DFT results

## Co2CrZn2 (space group I4/mmm, tetragonal)
r2SCAN + spin-orbit coupling results
orbital moments (spins along c, Co): 0.032 μB
orbital moments (spins along a, Co): 0.042 μB

## NiO16P4V3 (space group Pm, monoclinic)
r2SCAN+U results
mean electron mass: 5.50 m_e

## Se4W (space group P4/mcc, tetragonal)
SG4 results
volume: 21.6 Å³/atom

## Ba5Er8O21Zn4 (space group I4/m, tetragonal)
r²SCAN results
shear modulus: 65.2 GPa
Young's modulus: 169 GPa
Poisson ratio: 0.30
density: 8.27 g/cm³
hydrostatic bulk modulus: 137 GPa
universal anisotropy index: 0.62

## HfNiZn11 (space group C2/m, monoclinic)
r²SCAN results
quadrupole coupling size (Ni): 5.19 MHz
highest NQR line (Ni): 2.64 MHz

## pyrite iridium ditelluride
r²SCAN results
nearest neighbours (Ir–Te): 2.68 Å

## Ti2W3 (space group R-3m, rhombohedral)
r²SCAN results
elastic constant (C11): 327 GPa
elastic constant (C12): 178 GPa
elastic constant (C13): 169 GPa
elastic constant (C33): 321 GPa
elastic constant (C44): 84.6 GPa
elastic constant (C14): 3.4 GPa

## CPV2 MAX phase (space group P63/mmc, hexagonal)
r²SCAN results
states at the Fermi level per eV per atom of its element (V 3d): 0.72
states at the Fermi level per eV per atom of its element (C 2p): 0.072
states at the Fermi level per eV per atom of its element (P 3p): 0.094

## Si-site Al at the interface of TiSi2(010) (C54 structure) with silicon (001), 1.35×10¹⁴ cm⁻²
HSE06 results
remark: the contact is strongly strained; an idealized interface; the same calculation in r2SCAN failed its lab check
energy relative to the main interface site (in place of Si, in the interior of Si): 1.85 eV
energy relative to the main interface site (in place of Si, in the third atomic layer of Si): 0.73 eV
energy relative to the main interface site (in place of Si, in the first atomic layer of Si): 0.00 eV
energy relative to the main interface site (in place of Si, in the interior of C54-TiSi2): 0.93 eV

## B19 TiPd (space group Pmma), (100) surface
r²SCAN results
work function: 4.15 eV

## BeMgP4Si2 (space group I-4, tetragonal)
strained cells' stresses (r2SCAN) results
longitudinal modulus, as AMSET was given it: 158 GPa

## CoPd6Zn (space group P-3m1, trigonal), (2,2) superlattice
SevenNet-l3i5 (machine-learned potential) results
volume: 14.8 Å³/atom

## In3La3Zn2 (space group Cmcm, orthorhombic)
r²SCAN results
remark: metallic, and in good metals electrons carry most of the heat
bulk over shear modulus: 1.54
longitudinal sound speed: 3.85 km/s
transverse sound speed: 2.27 km/s
mean sound speed: 2.52 km/s
Debye temperature: 250 K
minimum lattice thermal conductivity: 0.52 W/(m K)

## Fe2P12W (space group Pbcn, orthorhombic), Mn as a dilute alloying solute
r²SCAN results
remark: it replaces Fe; with a chemical potential of -1.81 eV for the replaced atom
heat of solution from its element: -1.26 eV

## Ni5SiP (space group P4/mmm)
r²SCAN results
electrons per atom (filled shells, Ni 3d): 8.9
band centre from the Fermi level (filled shells, Ni 3d): -2.55 eV
electrons per atom (filled shells, Si 3p): 3.1
band centre from the Fermi level (filled shells, Si 3p): -5.17 eV
electrons per atom (filled shells, P 3p): 3.9
band centre from the Fermi level (filled shells, P 3p): -6.06 eV

## Ga2Se5 (space group C2/m, monoclinic)
r2SCAN + spin-orbit coupling results
undoped conductivity over relaxation time (900 K): 0.0017 ×10¹⁸ per Ω m s

## GaTaVO6 (space group P42nm)
r2SCAN+U results
net moment: 0.00 μB/atom

## La2Pt6SiB (space group I4mm)
r²SCAN results
electrons per atom (filled shells, Si 3p): 2.7
band centre from the Fermi level (filled shells, Si 3p): -4.85 eV
electrons per atom (filled shells, B 2p): 2.4
band centre from the Fermi level (filled shells, B 2p): -4.67 eV

## Bi4Mg5Sr (space group P-3m1, trigonal)
r2SCAN + spin-orbit coupling results
valence spin splitting: 0.00 meV
valence spin splitting coefficient α: 0.00 eV Å
conduction spin splitting: 0.00 meV
conduction spin splitting coefficient α: 0.00 eV Å

## NbP12Ru2 (space group C2/c, monoclinic)
HSE06 results
calculated band gap: 0.00 eV

## Cd3Zr (space group Pm-3m, cubic)
r²SCAN results
log moment slope with log volume: 2.84

## alarsite (aluminum orthoarsenate)
r²SCAN results
remark: signs depend on the cell's orientation
Pockels coefficient (r11): -0.61 pm/V
Pockels coefficient (r41): -0.19 pm/V

## AsF3GaH2O4Rb (space group C2/c, monoclinic)
r²SCAN results
electrons per atom (filled shells, H 1s): 0.3
band centre from the valence band top (filled shells, H 1s): -6.16 eV
electrons per atom (filled shells, As 4s): 0.6
band centre from the valence band top (filled shells, As 4s): -8.48 eV
electrons per atom (filled shells, As 4p): 1.2
band centre from the valence band top (filled shells, As 4p): -4.36 eV

## IrRh9Zn2 (space group P4/mmm, tetragonal)
r²SCAN results
states at the Fermi level per eV per atom of its element (Rh 4d): 1.11
states at the Fermi level per eV per atom of its element (Ir 5d): 1.10
states at the Fermi level per eV per atom of its element (Zn 3d): 0.030

## ZnNiFeF6 (space group P42nm), at 300 K
r2SCAN+U results
median free path (heat carriers): 19 nm
median speed (heat carriers): 2.8 km/s
median lifetime (heat carriers): 6.1 ps

## Ba3IrO6Y (space group R-3c, rhombohedral)
r²SCAN results
isochoric specific heat at 298 K: 0.295 J/(g K)

## GeIn2S (space group I-42d, tetragonal)
r2SCAN+rVV10 and r2SCAN results
electron Frohlich coupling: 0.100
electron polaron binding: 3.2 meV
electron polaron mass: 0.040 m_e
mean longitudinal polar phonon: 32 meV

## magnesium polonide (space group F-43m, cubic), temperature: 300, mass of: Mg, mass: 184.0
Boltzmann equation in r2SCAN+rVV10, with Mg's mass set to 184 results
mean lattice thermal conductivity at 300 K by the Boltzmann equation in r2SCAN, with one element's mass changed: 4.77 W/(m K)
lattice thermal conductivity in its best direction at 300 K by the Boltzmann equation in r2SCAN, with one element's mass changed: 4.77 W/(m K)
lattice thermal conductivity in its worst direction at 300 K by the Boltzmann equation in r2SCAN, with one element's mass changed: 4.77 W/(m K)
ratio of the best direction's lattice thermal conductivity to the worst's at 300 K by the Boltzmann equation in r2SCAN, with one element's mass changed: 1.00
mean lattice thermal conductivity with one isotope of each element at 300 K by the Boltzmann equation in r2SCAN, with one element's mass changed: 4.93 W/(m K)
mean width of the phonons, as a share of their frequency, at 300 K by the Boltzmann equation in r2SCAN, with one element's mass changed: 1.95 %

## Cl6Na2Ru (space group P21/c, monoclinic)
r2SCAN shifted to the HSE06 gap results
refractive index at 589 nm (at 12° from a): 1.66
refractive index at 589 nm (at 20° from c): 1.96
refractive index at 589 nm (along b): 2.06

## CrMn2Se6 (space group C2/m, monoclinic)
r2SCAN+rVV10 results
remark: without LO-TO splitting
top optical phonon: 290 cm-1

## CaBiO2Br (space group C2/m)
HSE06 results
calculated smallest direct gap: 3.268 eV

## B2Ca3GePt9 (space group P-3m1, trigonal)
r²SCAN results
calculated band gap with spin-orbit coupling: 0.00 eV